With DFT (r2SCAN), we obtain for Zn₈Pd₂₄RhLu₆Ba₆ (Pm3̄m, No. 221) a cell volume V (45 atoms) of 893.3 Å³.
Calculations on ZrSe2 (P42/nmc) with MACE-MPA-0 (machine-learned potential) yield a conventional cell volume (6 atoms) of 146.0 Å³.